| formula | symmetry | method | result |
|---|---|---|---|
| Fe₂Co₅Ni | P4/mmm | EAM (force field) | unit-cell volume (Z = 1) 89.72 Å³ |
| VGeBi | I4mm | HSEsol | unit-cell volume (6 atoms) 109.5 Å³; volume per atom 18.25 Å³ |
| HfNbS₄ | P2/m | r2SCAN+rVV10 | unit-cell volume 124.7 Å³; number of atoms in the cell 6 |
| VNiAs | Pnma | DFT-r2SCAN | unit-cell volume (Z = 4) 158.8 Å³ |
| MgMnSn | P4/nmm | DFT-r2SCAN | unit-cell volume 127.5 Å³; number of atoms in the cell 6 |
| RhPtGa | Pnma | DFT-r2SCAN | unit-cell volume 171.2 Å³; number of atoms in the cell 12 |
| TaSi₂ | Fm3̄m | DFT-PBE | unit-cell volume 222.8 Å³; number of atoms in the cell 12 |
| SrZnO₂ | Cmcm | DFT (LDA) | unit-cell volume 210.7 Å³; number of atoms in the cell 16 |
| wurtzite AlP | P6₃mc | DFT (LDA) | unit-cell volume 80.61 Å³; number of atoms in the cell 4; volume per atom 20.15 Å³ |
| hcp Rh | P6₃/mmc | DFT (LDA) | unit-cell volume (2 atoms) 26.56 Å³ |
| NbPdAl | I4mm | r2SCAN+SOC | unit-cell volume (6 atoms) 92.93 Å³ |
| AlB₅N₃Sb₃ | C2 | PBE+D3(BJ) | unit-cell volume 439.6 Å³; number of formula units Z 2 |
| rutile IrO₂ | - | optB88-vdW | unit-cell volume 65.71 Å³; number of formula units Z 2; volume per atom 10.95 Å³ |
| InScB2As4 | I-42m | DFT-r2SCAN | unit-cell volume (Z = 2) 311.8 Å³ |
| Cs₂GaSbCl₆ | Fm3̄m | r2SCAN+rVV10 | unit-cell volume 1262 Å³; number of formula units Z 4 |
| SrSn₂O₃ | Cmcm | SCAN | unit-cell volume 448.8 Å³; number of atoms in the cell 24 |